DFT results

## Eu1 Ga3 Ni2 [Cmcm, No. 63]
r2SCAN results
field gradient Vzz (Eu): -11.0 ×10²¹ V/m²
field gradient's asymmetry (Eu): 0.40
quadrupole coupling size (Eu): 240 MHz
highest NQR line (Eu): 70.0 MHz
field gradient Vzz (Ni): 1.70 ×10²¹ V/m²
field gradient's asymmetry (Ni): 0.72